Computed values

Ca3AlAs3 (Pnma, no. 62), conduction electrons by r2SCAN+SOC -> highest power factor normalised by the relaxation time at room temperature 4.7 ×10¹⁰ W/(m K² s), highest power factor normalised by the relaxation time at 600 K 13 ×10¹⁰ W/(m K² s), highest power factor normalised by the relaxation time at 900 K 21 ×10¹⁰ W/(m K² s)
Tl2TiO3 (Pnma, no. 62), conduction electrons by HSE06+SOC -> maximum PF/τ at room temperature with a Seebeck coefficient of at least 100 μV/K in magnitude 2.9 ×10¹⁰ W/(m K² s), maximum PF/τ at 600 K with a Seebeck coefficient of at least 100 μV/K in magnitude 19 ×10¹⁰ W/(m K² s)